DFT results

Formula	Symmetry	Functional	Cell volume (Z = 2) [Å³]
BaRe2B6	#71	DFT-r2SCAN	194.2